Simulation summary

Task: estimate the r²SCAN result for La3RhPt2Sn3 (P-62m).
Answer: density of states at the Fermi level with spin-orbit coupling 0.30 per eV per atom